First-principles data

* Sr2Pd6Sb (C2/m, monoclinic): r2SCAN+rVV10 cell volume V 356.8 Å³, number of atoms in the cell 18
* Sr3Sc3Sb4 (C2/m, monoclinic): r²SCAN cell volume V 622.4 Å³, number of formula units Z 2, volume per atom 31.12 Å³
* HgCdS2 (P6_3mc, hexagonal): PET-OMat-S+D3(BJ) (machine-learned potential) cell volume V 204.6 Å³, number of formula units Z 2, volume per atom 25.58 Å³
* RaNbO2N (P4/mmm, tetragonal): r2SCAN+rVV10 cell volume V (Z = 1) 71.25 Å³
* Mg3SSe2 (Immm, orthorhombic): PET-OMat-S (machine-learned potential) cell volume V 238.4 Å³, number of formula units Z 2
* Rb4KNaLi2Te4 (I-42m, tetragonal): PBEsol cell volume V (24 atoms) 864.1 Å³
* Mg3ZnO4 (P3m1, trigonal): LDA cell volume V (8 atoms) 92.10 Å³
* zircon-type hafnium orthosilicate: PET-OMat-S (machine-learned potential) cell volume V (24 atoms) 263.3 Å³
* Sn3Si (P3m1, trigonal): PET-OMAD-S (machine-learned potential) cell volume V 122.6 Å³, number of atoms in the cell 4
* Cr7Ge (C2/m, monoclinic): r²SCAN cell volume V (Z = 2) 217.3 Å³
* Ti2TaVO8 (Pmm2, orthorhombic): PBEsol cell volume V 205.4 Å³, number of atoms in the cell 12
* GeSbTe (Pnna): HSE06+D3 cell volume V (24 atoms) 719.0 Å³
* MgSrCu2 (P6_3/mmc, hexagonal): PBEsol cell volume V 178.7 Å³, number of formula units Z 2
* BaY2PdO5 (P4/mbm, tetragonal): r²SCAN cell volume V (18 atoms) 249.5 Å³
* Au (Fm-3m): LDA cell volume V 67.47 Å³, number of atoms in the cell 4, volume per atom 16.87 Å³
* Sc5Pt2Sb (I4/mcm, tetragonal): PBEsol cell volume V 656.6 Å³, number of formula units Z 4, volume per atom 20.52 Å³
* YAlHfO5 (C2/c): PBE cell volume V (Z = 4) 416.3 Å³
* K3SrCaY3Mn4O16 (Cm): r²SCAN cell volume V (Z = 2) 695.5 Å³
* Ba2CdF6 (I4/mmm, tetragonal): HSE06 cell volume V 307.9 Å³, number of atoms in the cell 18
* SnGe7 (P-43m): PBE cell volume V (8 atoms) 204.7 Å³
* CdSiF6 (R-3, rhombohedral): r²SCAN cell volume V (hexagonal axes) 295.0 Å³, number of formula units Z 3, volume per atom 12.29 Å³
* AgGaS2 (AGS) (R3m, rhombohedral): r²SCAN cell volume V (hexagonal axes, Z = 3) 228.9 Å³
* Sr2As (I4/mmm): HSEsol cell volume V (Z = 4) 382.5 Å³
* Mg2PCl (P-6m2, hexagonal): LDA cell volume V (4 atoms) 86.92 Å³, volume per atom 21.73 Å³
* zinc-blende boron monophosphide (F-43m, cubic): PBEsol cell volume V 92.39 Å³, number of atoms in the cell 8
* BaMoPO6 (P312, trigonal): SevenNet-l3i5 (machine-learned potential) (remark: not the ground state) cell volume V (9 atoms) 127.6 Å³
* CaCu5-type SrCu5 (P6/mmm, hexagonal): PBEsol cell volume V 92.41 Å³, number of atoms in the cell 6
* SrCoPd (P2_1/m, monoclinic): r²SCAN cell volume V 1670 Å³, number of formula units Z 26, volume per atom 21.41 Å³
* γ-dicalcium germanate: HSE06 cell volume V (Z = 4) 406.6 Å³, volume per atom 14.52 Å³
* LiCdP (R-3m, rhombohedral): PBEsol cell volume V (hexagonal axes, 18 atoms) 335.3 Å³
* InAlO3 (Pm-3m): PBEsol cell volume V 49.73 Å³, number of atoms in the cell 5, volume per atom 9.946 Å³
* Al6ON3 (C2/m, monoclinic): r²SCAN cell volume V 953.6 Å³, number of atoms in the cell 80, volume per atom 11.92 Å³